Within r2SCAN, Ir12In2Si7 (No. 174) is found to have a unit-cell volume of 309.8 Å³, a number of formula units Z of 1 and a volume per atom of 14.75 Å³.